Calculated properties

- ZnCa2AsP [No. 36]: DFT (r2SCAN) distance to the next valence band 0.07 eV
- BaBF10P [No. 189]: DFT (r2SCAN) distance to the next valence band 0.00 eV
- Bi2Sr4O [No. 11]: r2SCAN+rVV10 distance to the next valence band 0.08 eV
- Mg3SeS2 [No. 71]: DFT (r2SCAN) distance to the next valence band 0.07 eV